Ga2Al2GeO8 (C2/m) by hybrid DFT (HSE06) -> volume 10 Å3/atom
ScTi2N2 (Immm), (011) surface by DFT (r2SCAN) -> work function Φ 3.7 eV
Cu4InAl (F-43m) by DFT (r2SCAN) -> C11 203 GPa, C12 96.5 GPa, C44 69.3 GPa
Na2S2O8 (P-1), at 300 K by DFT (r2SCAN) -> cubic anharmonic force as a percentage of the harmonic force at classical thermal displacements 14
cubic Mo<sub>3</sub>Zn (Pm-3n, cubic) by DFT (LDA) -> volume 14 Å3/atom
cubic ZrNbMn<sub>4</sub> (F-43m, cubic), neutral Nb monovacancy (V<sub>Nb</sub>), 24-atom host supercell, chemical potentials taken from the elemental phases by r²SCAN+rVV10 -> E<sub>f</sub> 4.1 eV
film of cubic Rb<sub>3</sub>AuO (110) on monoclinic HfSe<sub>3</sub> (001) by r²SCAN+rVV10 -> work of separation W<sub>sep</sub> 0.55 J/m^2, closest atomic contact across the interface 3.42 Å
BaNbTeO6 (P-31c) by DFT (r2SCAN) -> Nb quadrupolar coupling magnitude 20.2 MHz, highest Nb NQR frequency 3.37 MHz, main component V<sub>zz</sub> of the EFG tensor at Te 0.17 ×10²¹ V/m², EFG asymmetry parameter η at the Te site 0.00, main component V<sub>zz</sub> of the EFG tensor at O 7.81 ×10²¹ V/m², EFG asymmetry parameter η at the O site 0.20
Pb2Te3 (C2/c) by HSE06 with spin–orbit coupling -> undoped electrical conductivity over relaxation time along the best-conducting direction at 300 K 0.0014 ×10¹⁸ per Ω m s, undoped electrical conductivity over relaxation time along the best-conducting direction at 600 K 0.22 ×10¹⁸ per Ω m s, undoped electrical conductivity over relaxation time along the best-conducting direction at 900 K 1.5 ×10¹⁸ per Ω m s, undoped electrical conductivity normalised by relaxation time τ (second principal axis, 300 K) 0.0010 ×10¹⁸ per Ω m s, undoped electrical conductivity normalised by relaxation time τ (second principal axis, 600 K) 0.19 ×10¹⁸ per Ω m s, undoped electrical conductivity normalised by relaxation time τ (second principal axis, 900 K) 1.3 ×10¹⁸ per Ω m s
monoclinic Na<sub>2</sub>BeSiO<sub>4</sub> (P2<sub>1</sub>/c, monoclinic) by DFT (r2SCAN) -> electron band mass 0.49 m0
beta-GaS (P6<sub>3</sub>/mmc, hexagonal), shear strain of +2.4% between the [1-100] and [0001] directions by DSH -> theoretical E<sub>gap</sub> 2.9 eV [expt.: unstrained GaS (P63/mmc): band gap 2.5 eV]
α-Al<sub>2</sub>O<sub>3</sub>, Li-for-Al substitution (Li<sub>Al</sub>) by DFT (r2SCAN) -> acceptor level (-/0) above E<sub>v</sub> 0.48 eV, double acceptor level (2-/-) above E<sub>v</sub> 0.87 eV